{"formula": "Ca4GdO(BO3)3", "sg": "Cm", "xc": "LAK", "unit-cell volume [Å³]": 456.8, "number of formula units Z": 2}
{"formula": "Ba2SrAu3O6", "sg": "C2/m", "xc": "r²SCAN", "unit-cell volume (24 atoms) [Å³]": 529.3}
{"formula": "intermetallic Mg2RuGa", "sg": "P63/mmc, No. 194", "xc": "PBEsol", "unit-cell volume (8 atoms) [Å³]": 138.6, "volume per atom [Å³]": 17.32}
{"formula": "lanthanum bismuth aluminum oxide LaBiAl2O6", "sg": "Imm2, No. 44", "xc": "r²SCAN", "unit-cell volume [Å³]": 220.0, "number of atoms in the cell": 20}
{"formula": "intermetallic Sc2Pd2In", "sg": "P4/mbm, No. 127", "xc": "r²SCAN", "unit-cell volume (Z = 2) [Å³]": 189.8, "volume per atom [Å³]": 18.98}
{"formula": "hafnium tantalum niobium carbide HfTaNbC3", "sg": "P-3m1, No. 164", "xc": "PET-OMat-S (machine-learned potential)", "unit-cell volume (Z = 2) [Å³]": 140.2}
{"formula": "thallium tin chloride Tl2SnCl6", "sg": "Fm-3m, No. 225", "xc": "PBEsol", "unit-cell volume [Å³]": 960.2, "number of atoms in the cell": 36}
{"formula": "La2Ti2O7", "sg": "C2/m", "xc": "AM05", "unit-cell volume [Å³]": 361.4, "number of atoms in the cell": 22}
{"formula": "C4Cl6", "sg": "C2/m", "xc": "LDA", "remark": "doubtful: it relaxed to a cell whose proportions differ from the given one's by over 8%", "unit-cell volume (Z = 2) [Å³]": 402.4}
{"formula": "Zn2CdSTe2", "sg": "C222, No. 21", "xc": "r²SCAN", "unit-cell volume [Å³]": 296.7, "number of formula units Z": 2}
{"formula": "lanthanum iron aluminum carbide La2Fe2Al2C", "sg": "C2/m, No. 12", "xc": "r²SCAN", "unit-cell volume [Å³]": 266.7, "number of atoms in the cell": 14}
{"formula": "Y6Te2S3", "sg": "C2/m", "xc": "r²SCAN", "unit-cell volume (Z = 2) [Å³]": 572.9}
{"formula": "ZrTiSb2", "sg": "P21", "xc": "PET-OMat-S (machine-learned potential)", "unit-cell volume [Å³]": 171.8, "number of formula units Z": 2}
{"formula": "Lu2IClBr4", "sg": "P1, No. 1", "xc": "r2SCAN+D3(BJ)", "unit-cell volume [Å³]": 275.3, "number of formula units Z": 1}
{"formula": "calcium aluminum sulfide CaAl2S4", "sg": "Fddd, No. 70", "xc": "HSE06", "unit-cell volume [Å³]": 4910, "number of formula units Z": 32}
{"formula": "intermetallic Ti6VIr5", "sg": "Cmmm, No. 65", "xc": "r²SCAN", "unit-cell volume (24 atoms) [Å³]": 353.8, "volume per atom [Å³]": 14.74}